Simulation summary

When the (11-20) facet of wurtzite InSb (top layer InSb, then InSb, from the bulk band edges) is calculated with HSE06, the E_vac − E_VBM is 4.70 eV. Experimentally, InSb (F-43m) has a surface ionisation energy of 4.77 eV (photothreshold). When BiTiF6 (R-3, rhombohedral) (uniaxial strain ε = +1.5% along [0001]) is calculated with SCAN+rVV10, the magnetization M is 0.12 μB/atom. When the (150) surface of Cu2Pt4SiB2S10 (P2221) is calculated with r²SCAN, the surface energy σ is 0.78 J/m2. When MnSO4 (Pnma, orthorhombic) is calculated with r2SCAN+U, the theoretical Eg is 4.69 eV. When BaPt4Al (F-43m, cubic) is calculated with PET-OMat-S (machine-learned potential), the V/N is 19.7 Å³/atom. We ran r2SCAN shifted to the HSE06 gap on Na2CaCdAs2 (Pmc21, orthorhombic) and found that its theoretical absorption onset relative to the band gap is 0.14 eV, its direct absorption edge (α = 10 μm⁻¹) is 2.22 eV, its direct absorption coefficient at 589 nm is 8.3 per μm and its theoretical maximum power conversion efficiency of a 0.5 μm thick solar cell from direct absorption is 24.2 %. When B59C41 glass (ρ = 1.864 g/cm³) is calculated with r2SCAN+rVV10 (remark: a learned potential made the glass), the Young modulus is 187.525 GPa, the average atomic coordination is 3.932, the average bond length d_avg is 1.644 Å, the energy of formation is 0.385 eV per atom and the pressure (p) is -4.342 GPa. When SrHgZn2F8 (I-4, tetragonal) is calculated with r2SCAN + spin-orbit coupling, the valence-band spin-splitting energy is 140 meV and the CB spin splitting is 0.00 meV. When the (013) surface of ScTi7Ta8C16 (P-1) is calculated with r²SCAN, the surface energy σ is 1.66 J/m2. When SrSnOSe (Pnma) is calculated with r2SCAN+rVV10, the modulus of elasticity in shear is 14.4 GPa, the Young modulus is 37.4 GPa, the Poisson's ratio σ is 0.30, the density is 5.21 g/cm3, the hydrostatic bulk modulus is 21.3 GPa and the universal anisotropy index A^U is 3.4. We ran r²SCAN on Cs2ZnOs(CN)6 (Fm-3m) and found that its average volume of cesium atoms by Bader partitioning is 41.2 Å3, its average volume of zinc atoms by Bader partitioning is 8.7 Å3, its average volume of osmium atoms by Bader partitioning is 14.0 Å3, its average volume of carbon atoms by Bader partitioning is 11.1 Å3 and its average volume of nitrogen atoms by Bader partitioning is 20.6 Å3. When LaSiBO5 (P31, trigonal) (T = 600 K) is calculated with r²SCAN, the intragrain lattice thermal conductivity along a for a grain size of 100 nm is 1.5 W/(m K), the intragrain lattice thermal conductivity along b for a grain size of 100 nm is 1.5 W/(m K) and the lattice thermal conductivity along the c axis within a single 100 nm grain is 3.2 W/(m K). We ran r2SCAN+D3(BJ) on CdTiO3 (R3c, rhombohedral) and found that its total (electronic + ionic) dielectric constant is 39.9. When CdTiO3 (orthorhombic distorted perovskite, Pnma) is measured, the static permittivity is 250 (298 K). When Sr3AsN (Pnma, orthorhombic) is calculated with r2SCAN+rVV10, the average phonon frequency of the Sr atoms is 116 cm⁻¹, the average phonon frequency of the As atoms is 110 cm⁻¹ and the average phonon frequency of the N atoms is 339 cm⁻¹. When the (01-15) facet of Sc2CuAl3 (R-3m, rhombohedral) is calculated with r²SCAN, the workfunction is 3.83 eV. We ran r2SCAN+U on K3UO4 (P2/c, monoclinic) and found that its theoretical minimum direct band gap is 2.37 eV and its theoretical band gap including spin-orbit coupling is 2.14 eV.